First-principles data

[hybrid DFT (HSE06)] Tl3In2O5(OH)5 [Pmn2_1, #31]: calculated smallest direct gap = 1.85 eV, calculated E_g (with SOC) = 1.82 eV
[DFT (r2SCAN)] BaNpNbO6 [P-31c]: calculated smallest direct gap = 0.92 eV
[hybrid DFT (HSE06)] NiIn2PuO8 [C2/m, #12]: calculated smallest direct gap = 1.77 eV
[hybrid DFT (HSE06)] ordered AgAlTe1.5Se0.5 [C2, #5]: calculated smallest direct gap = 2.07 eV
[hybrid DFT (HSE06)] Tl2Ge2Se5 [C2/c, #15]: calculated smallest direct gap = 2.25 eV, calculated E_g (with SOC) = 2.04 eV, calculated minimum vertical band gap in the presence of SOC = 2.16 eV [observed: Tl2Ge2Se5 (monoclinic): band gap 2.0 eV]
[hybrid DFT (HSE06)] RhTaO4 [P2/c, #13]: calculated smallest direct gap = 2.54 eV, calculated E_g (with SOC) = 2.30 eV, calculated minimum vertical band gap in the presence of SOC = 2.56 eV
[hybrid DFT (HSE06)] orthorhombic ZnGeN2 [Pna21]: calculated smallest direct gap = 3.30 eV [observed: band gap 3.3 eV (orthorhombic, direct)]
[hybrid DFT (HSE06)] FrLiPbS2 [C2/m, #12]: calculated smallest direct gap = 2.52 eV, calculated E_g (with SOC) = 2.29 eV, calculated minimum vertical band gap in the presence of SOC = 2.33 eV
[hybrid DFT (HSE06)] RbLiSbCl6 [P312]: calculated smallest direct gap = 1.01 eV, calculated E_g (with SOC) = 0.89 eV
[hybrid DFT (HSE06)] PaCoPb [F-43m]: calculated smallest direct gap = 1.33 eV
[hybrid DFT (HSE06)] Pa(OH)5·H2O [Cm]: calculated smallest direct gap = 5.04 eV
[hybrid DFT (HSE06)] Na2CaUTe4 [P2/m, #10]: calculated smallest direct gap = 1.86 eV
[hybrid DFT (HSE06)] CaLu2O4 [Pnma]: calculated smallest direct gap = 5.35 eV
[hybrid DFT (HSE06)] α-BeI2 [Ibam]: calculated smallest direct gap = 4.98 eV, calculated E_g (with SOC) = 4.39 eV, calculated minimum vertical band gap in the presence of SOC = 4.60 eV
[r2SCAN+U] Rb2BiCu3F12 [C2/m]: calculated smallest direct gap = 1.75 eV, calculated E_g (with SOC) = 1.73 eV
[GW (G0W0 from HSE06)] rocksalt chromium(III) nitride [Fm-3m, #225]: calculated smallest direct gap = 2.01 eV, calculated E_g (with SOC) = 1.51 eV, quasiparticle weight at the valence band maximum = 0.75, renormalisation factor Z at the conduction-band minimum = 0.75